Calculated properties

When diffusion of the F_O-V_O complex in polar orthorhombic HfO2 (+3 charge state) is calculated with r2SCAN (remark: The guest and the vacancy have formal charges of one sign, so they may repel, and be kept together only by the definition; this method missed its lab check), the migration barrier (along [0 0 1]) is 0.61 eV.